Crystal	Space group	Theory	Formation energy [eV atom⁻¹]
FePt4Zn	P4/mmm	PET-OMat-S (machine-learned potential)	-0.31